Calculated properties

According to DFT-r2SCAN, BiTeO4F [C2/m] has a Vzz at the F nucleus of 7.78 ×10²¹ V/m² and an electric field gradient asymmetry η at the fluorine nucleus of 0.35. According to r2SCAN+rVV10, RaAc2ZnS5 [I4/mcm] has a Vzz at the Ac nucleus of -11.7 ×10²¹ V/m² and an electric field gradient asymmetry η at the actinium nucleus of 0.20.